First-principles data

crystal; space group; theory; C44 [GPa]; C55 [GPa]; C66 [GPa]; C15 [GPa]; C25 [GPa]; C35 [GPa]
La3Pd4Zn7; C2/m; r2SCAN; 25.0; 22.2; 15.8; -10.4; 1.7; 0.5